Computed values

1. monoclinic K3NaMo2O8 (C2/c): r²SCAN magnetic moment 0.00 μB per formula unit
2. CdTaS2 (P63/mmc): PBEsol magnetic moment per formula unit 0.00 μB
3. monoclinic Pt2Te3 (P2_1/m): r²SCAN+D4 total magnetization per formula unit 0.00 μ_B
4. tetragonal Mn5FeIr3Pt (I4_1md): r²SCAN magnetic moment 0.00 μB per formula unit
5. cubic Bi2O3 (bismuth oxide) (Fd-3m): r²SCAN+rVV10 magnetic moment 0.00 μB per formula unit
6. monoclinic Cu2RuI5 (Cm): revTPSS magnetic moment 0.00 μB per formula unit
7. rhombohedral Ag6InF12 (R-3): r²SCAN net moment 3.00 μB/formula unit
8. orthorhombic Ca2RuCu (Amm2): r²SCAN total magnetic moment per formula unit 0.00 μB
9. orthorhombic CoTe2 (cobalt ditelluride) (Pnma): r²SCAN total magnetization per formula unit 0.00 μ_B
10. tetragonal Ag2CdSiS4 (I-42m): r²SCAN total spin moment per formula unit 0.00 μB
11. rhombohedral NbSCl (R3m): r²SCAN+D4 total magnetization per formula unit 0.00 μ_B
12. rhombohedral PbSeO3 (lead selenite) (R3m): PBE magnetic moment 0.00 μB/formula unit
13. Nd2VCrO6 (P4/mmm): PBE (remark: another spin order may be lower) total magnetic moment 10.14 μB per formula unit
14. ReAlGe (P4/nmm): r²SCAN total magnetic moment 0.00 μB per formula unit
15. hexagonal ErAl2 (erbium dialuminide) (P6/mmm): r²SCAN (remark: 4f moments left out) total spin moment 0.00 μB per formula unit
16. hexagonal VCuO2 (P6_3/mmc): HSE06 (remark: doubtful: the run may have ended in a false, metastable or unconverged electronic or spin state) total magnetic moment 0.01 μB/formula unit
17. rhombohedral ZnMn4S5 (R3m): r²SCAN+rVV10 total spin moment 0.00 μB per formula unit
18. tetragonal Mn2CuGe (P4/mmm): PBEsol (remark: other calculations of this phase find no net moment) total magnetic moment per formula unit 4.95 μB
19. FeMn2Ni3 (P4mm): vdW-DF (remark: another spin order may be lower) total magnetic moment 5.54 μB/formula unit
20. hexagonal Cr2W3N5 (P-6m2): PBE (remark: doubtful; another spin order may be lower) total magnetic moment per formula unit 1.34 μB
21. monoclinic Hf2Co7 (C2/m): PBEsol (remark: another spin order may be lower) total magnetic moment 7.12 μB/formula unit
22. tetragonal Mn5Si (P4/mmm): PBEsol (remark: other calculations of this phase find no net moment) net moment per formula unit 2.62 μB
23. blossite (copper pyrovanadate): r²SCAN net magnetisation 0.00 μB per formula unit
24. monoclinic PuHf2O6 (P2_1/c): r²SCAN (remark: the magnetic order is undecided) magnetic moment 4.00 μB per formula unit